Simulation summary

When Na2CoF4 [Pbam] is calculated with HSE06 hybrid DFT, the ω_max(Γ) in HSE06 without LO-TO splitting is 451 cm⁻¹, the band strength A of the most intense infrared absorption with the HSE06 hybrid functional is 275 km/mol per formula unit, the ΣI_IR/V (all modes, HSE06) is 13.88 km/mol per Å³, the HSE06 intensity of the strongest IR band as a share of the total IR intensity is 23 % and the strongest IR-active phonon frequency from the HSE06 hybrid functional is 267 cm⁻¹.
When Mg₃Cr₂Si₃O₁₂ garnet is calculated with HSE06 hybrid DFT, the ω_max(Γ) in HSE06 without LO-TO splitting is 1055 cm⁻¹, the band strength A of the most intense infrared absorption with the HSE06 hybrid functional is 4376 km/mol per formula unit, the ΣI_IR/V (all modes, HSE06) is 81.60 km/mol per Å³, the HSE06 intensity of the strongest IR band as a share of the total IR intensity is 27 % and the strongest IR-active phonon frequency from the HSE06 hybrid functional is 847 cm⁻¹.
We ran HSE06+D3 on Sb₄S₃ [Pnma] and found that its ω_max(Γ) in HSE06 without LO-TO splitting is 350 cm⁻¹, its Raman scattering efficiency of the strongest peak above 50 cm⁻¹ (HSE06) is 26906.8 10⁻⁹ per cm and steradian, its HSE06 area fraction of the strongest peak in the Raman spectrum is 30 %, its HSE06 differential Raman cross section per unit volume summed over all non-LO lines above 50 cm⁻¹ is 89002.1 10⁻⁹ per cm and steradian and its frequency of the highest-intensity Raman-active mode at the HSE06 level is 194 cm⁻¹.